First-principles data

amorphous Nb0.5Ti0.5O1.37N0.59 on GaN by r2SCAN with hybrid band edges (remark: a learned potential made the glass) → hole barrier height -0.17 eV
orthorhombic Bi3GaS6 (#36), Fe at the Ga position (FeGa) by r2SCAN+rVV10 with HSE06 band edges (remark: further charges may be stable) → number of unpaired electrons (q = +3) 2, number of unpaired electrons (q = +1) 4, number of unpaired electrons (q = 0) 5, number of unpaired electrons (q = -1) 4
triclinic C14H15BrO4S (#2) by r2SCAN+rVV10 → me* (22° from [100]) 7.8 m0, effective electron mass at 11° to the [1−11] direction 9.1 m0, effective electron mass at 19° to the [1−1−1] direction 43 m0
HfIrPtZn (F-43m) by r2SCAN → Bader partial charge averaged over Hf sites 1.89 e, Bader partial charge averaged over Ir sites -1.25 e, Bader partial charge averaged over Pt sites -1.15 e, Bader partial charge averaged over Zn sites 0.51 e
hexagonal RbTaSi3O9 (#188) by r2SCAN → energy above the convex hull 0.0 meV/atom, E_coh 6.47 eV/atom, crystal density 4.09 g/cm^3, formation energy per atom including spin-orbit coupling -3.018 eV/atom
hexagonal tricobalt nitride (#187) by PBEsol → lowest optical phonon frequency at Γ (imaginary shown as negative) 138.4 cm-1
Ni0.25Mg0.75WO4 (P2/c), random alloy by HSE06 → calculated energy gap 4.5 eV
trigonal CaAl2C2 (#164), mobile holes (h⁺) by HSE06 + SOC → Seebeck coefficient α for a doping density of 1e+18/cm³ at 300 K 569 μV/K, Seebeck coefficient α for a doping density of 1e+19/cm³ at 300 K 373 μV/K, Seebeck coefficient α for a doping density of 1e+20/cm³ at 300 K 195 μV/K, Seebeck coefficient α for a doping density of 1e+21/cm³ at 300 K 77 μV/K
orthorhombic ordered W0.5Mo0.5Se2 (#35), Se self-interstitial (Se_i), in the growth that favours it most by r2SCAN+rVV10 with HSE06 band edges (remark: further charges may be stable) → defect formation energy with EF halfway between the VBM and CBM 3.23 eV
tetragonal HfAgGe (#139) by r2SCAN → volume-specific absorption cross-section σ_abs/V of a small sphere in H₂O (400–700 nm) 14 μm²/μm³, volume-specific absorption cross-section σ_abs/V of a small sphere in H₂O (700–1350 nm) 6.0 μm²/μm³
hexagonal LaCuO2 (#194), mobile holes (h⁺) by r2SCAN + SOC → Seebeck coefficient α for a doping density of 1e+18/cm³ at 300 K 796 μV/K, Seebeck coefficient α for a doping density of 1e+19/cm³ at 300 K 598 μV/K, Seebeck coefficient α for a doping density of 1e+20/cm³ at 300 K 402 μV/K, Seebeck coefficient α for a doping density of 1e+21/cm³ at 300 K 223 μV/K
monoclinic CaNiCu11 (#12) by r2SCAN → DOS at EF 0.36 per eV per atom
(11-20) rhombohedral ordered MgSe0.25Te0.75 surface (#160), 6.7 Å film by PBEsol+D3(BJ) (remark: doubtful: it includes the strain energy of another functional's geometry) → surface formation energy 0.6 J m-2
Li4Ta7Nb5O32 (P1) by PBEsol → ε∞ (isotropic average) 5.367, directionally averaged long-wavelength refractive index 2.317
triclinic Y6PdBr10 (#2) by r2SCAN+rVV10 → specific heat cv at 298 K 0.285 J/(g K)
trigonal Mg3PtCu2 (#164) by r2SCAN → Pt-5d N(EF) per eV per Pt atom 0.19, Cu-3d N(EF) per eV per Cu atom 0.063
MgTiO3 (P-1), at 300 K by r2SCAN → κL 13 W/(m·K), phonon thermal conductivity of the isotopically pure crystal 13 W/(m·K), polycrystalline lattice thermal conductivity (100 nm grain size) 7.8 W/(m·K), lattice thermal diffusivity 6.4 mm²/s, CV per unit volume 2.10 MJ/(m³ K), mode-heat-capacity-weighted average anharmonic linewidth as a percentage of frequency 1.9 [experiment: MgTiO3 (R-3): thermal conductivity = 6.7 W/(m K) (ceramic, 298 K, 1.7% porosity)]
Cs3Ba2USe6 (C2/m) by r2SCAN+rVV10 → electron effective mass along b 4.5 m0, me* (2° from [100]) 11 m0, electron effective mass at 2° from the normal to the ab plane 17 m0
monoclinic Ag2PbSiS2Se2 (#5) by r2SCAN → lowest optical phonon frequency at Γ (imaginary shown as negative) 30.58 cm-1, ε∞ (isotropic average) 8.001, directionally averaged long-wavelength refractive index 2.829
tetragonal tetrapotassium decachloro-μ-oxodiruthenate (#139), at 300 K by r2SCAN+rVV10 → κL 0.55 W/(m·K), phonon thermal conductivity of the isotopically pure crystal 0.56 W/(m·K), polycrystalline lattice thermal conductivity (100 nm grain size) 0.49 W/(m·K), lattice thermal diffusivity 0.36 mm²/s, CV per unit volume 1.54 MJ/(m³ K)
hafnium lead carbide MAX phase by r2SCAN+rVV10 → bulk modulus 140 GPa
tetragonal LiMn2Fe3O8 (#96) by r2SCAN+U → net spin moment 0.2 Bohr magnetons per atom
orthorhombic La5CoBi2 (#55) by r2SCAN+rVV10 → R(450 nm) 43 %, R(550 nm) 43 %, R(633 nm) 44 %, R(650 nm) 44 %
Hf2Ru6C (Fm-3m) by r2SCAN → bulk modulus 269 GPa
tetragonal Rb4MgH6 (#128) by r2SCAN → energy above the convex hull 53 meV/atom, E_coh 1.95 eV/atom, crystal density 2.50 g/cm^3
rhombohedral ordered GeTe0.875Se0.125 (#160), single Ge ↔ Te site swap, charge: 0 by r2SCAN+rVV10 → formation energy of a pair of neighbouring anti-site defects 1.25 eV
hexagonal Ca2CuZn2As3 (#194) by r2SCAN → rigidity modulus 43.6 GPa, modulus of elasticity in tension 108 GPa, Poisson ratio (ν) 0.23, crystal density 5.07 g/cm^3, modulus of hydrostatic compression 66.3 GPa, universal anisotropic index 0.36
tetragonal Ti4ZnGa5 (#83) by r2SCAN → E_f -0.5 eV/atom
trigonal BaMnWO6 (#149) by PBEsol+U+SOC → maximum local spin moment 3.033 μB, largest single-atom μ_orb (magnitude) 0.025 μB
MgVO3 (Cmcm), start: r²SCAN by spin-polarised G₀W₀@r2SCAN (with r2SCAN+U's spin-orbit coupling added) → spin–orbit-corrected G₀W₀(r²SCAN) bandgap 3.59 eV, energy separation between spin-up and spin-down conduction band minima from single-shot GW on r2SCAN with SOC 0.00 eV, E(lowest empty d) − E_CBM (G₀W₀/r²SCAN + SOC) 0.00 eV
orthorhombic SrCd3O4 (#65) by HSE06 → calculated Eg^dir 1.43 eV
Ag4InAl2 (P3m1) by r2SCAN → Bader partial charge averaged over Ag sites -0.46 e, Bader partial charge averaged over In sites 0.15 e, Bader partial charge averaged over Al sites 0.85 e